[MACE-MPA-0 (machine-learned potential)] Ti4CoRh (space group P4/mmm): volume of the conventional unit cell = 89.31 Å³, number of atoms in the cell = 6
[r²SCANh] Ag16Ga15SbTe8S24 (space group P1): unit cell volume (Z = 1) = 1520 Å³, volume per atom = 23.75 Å³